First-principles data

At the r2SCAN+DMFT at 600 K with J = 0.2 eV, paramagnetic level, LiCrN2 (#122) (j: 0.2, double counting: following, bands: r2scan, kelvin: 600) shows a band gap of the paramagnetic state from DMFT of 0.0 eV, a mass renormalisation factor within DMFT of 1.26, a Sommerfeld coefficient γ per formula unit from DMFT of 8.2 mJ/(mol K²), a largest dynamically screened local magnetic moment along a single axis in the paramagnetic phase (DMFT) of 0.26 μB and a highest DMFT-calculated instantaneous local moment along the quantization axis of 1.66 μB.

According to PBEsol+DMFT at 600 K with a fixed double counting, paramagnetic, NbMn2NiP2 (#26) has a band gap of the paramagnetic state from DMFT of 0.0 eV, a highest DMFT-calculated instantaneous local moment along the quantization axis of 3.35 μB and a DMFT persistent local moment of 3.10 μB.